formula & space group & method & remark & result \\
\hline
Dy2O2IBr & P4mm, #99 & rev-vdW-DF2 & 4f levels left out & IP of the freestanding monolayer 6.39 eV; calculated offset of the lowest direct gap above the band gap E_g in a free-standing single layer 0.21 eV; calculated bulk-to-monolayer band-gap widening 0.12 eV; vacuum potential step across an isolated monolayer 0.08 eV \\
3R-Ta2CS2 & R-3m & r²SCAN+rVV10 & - & IP of the freestanding monolayer 5.58 eV; vacuum potential step across an isolated monolayer 0.00 eV; calculated bulk-to-monolayer band-gap widening 0.00 eV; net sheet magnetisation of a free-standing layer 0 μB per nm²; exfoliation energy normalised by in-plane area 25.4 meV/Å^2 \\
Si2Te & Cmcm, #63 & rev-vdW-DF2 & - & IP of the freestanding monolayer 4.18 eV; vacuum potential step across an isolated monolayer 0.00 eV; calculated bulk-to-monolayer band-gap widening 0.00 eV; net sheet magnetisation of a free-standing layer 0 μB per nm² \\
matlockite-type SrIF & - & rev-vdW-DF2 & - & IP of the freestanding monolayer 6.88 eV; net sheet magnetisation of a free-standing layer 0 μB per nm²; calculated offset of the lowest direct gap above the band gap E_g in a free-standing single layer 0.05 eV; calculated bulk-to-monolayer band-gap widening 0.17 eV \\